DFT results

Task: estimate the r2SCAN meta-GGA result for Al5Ni4Fe (space group P4/mmm) (remark: With all its spins parallel, the crystal lies 18 meV per spin above this order in r2SCAN, which is far less than in the model. So its spins don't follow the model, and none of these values can be relied on).
Answer: mean spins with what they induce (Fe) 2.19 μB